Calculated properties

At the PBEsol level, BaIrRhP2 in I-4m2 shows a unit cell volume (Z = 2) of 192.8 Å³.

According to rVV10, C2H4P4 in Cc has a unit cell volume of 647.1 Å³ and a number of formula units Z of 4.

At the rev-vdW-DF2 level, SnBiSbSe4 in R3m shows a unit cell volume (hexagonal axes) of 564.3 Å³ and a number of formula units Z of 3.

At the HISS level, WV in P2_1/m shows a unit cell volume of 57.57 Å³, a number of formula units Z of 2 and a volume per atom of 14.39 Å³.